Simulation summary

Formula  Space group  Case  Theory  Result
As1 Mn1 Rb1  #129  -  r2SCAN+rVV10  convex hull distance ΔE$_{hull}$ 0.0 meV per atom; crystal binding energy relative to isolated atoms 3.11 eV atom⁻¹; density 4.58 g/cm³
zavaritskite (BiOF)  P4/nmm  -  r2SCAN  in-plane electron effective mass m*$_{ab}$ 0.36 m_0; electron effective mass along [001] 1.1 m_0
Ag1 Al4 In1 Te8  #5  -  r2SCAN+rVV10 and r2SCAN  α$_{h}$ 0.560; E$_{b}$ (hole polaron) 15 meV; mean LO phonon frequency ω$_{LO}$ 26 meV
ordered Cd$_{0.8}$Zn$_{0.2}$S$_{0.8}$Se$_{0.2}$  #160  (11-20) surface, 6.1 Å thin film  PBEsol  E$_{surf}$ 0.45 J m-2